First-principles data

orthorhombic TiMo2Si6 (titanium molybdenum silicide) (C222, #21) by r²SCAN => hyperbolic bandwidth 0.00 eV, CIELAB chroma 1, L* 76.6, redness (a*) 1, b* color value (+ yellow, − blue) 1, smallest principal plasma frequency ħω_p 1.78 eV
NbVB3 (Cmcm) by r²SCAN => ε_2^inter(3 eV) 14, ε_2^inter(5 eV) 11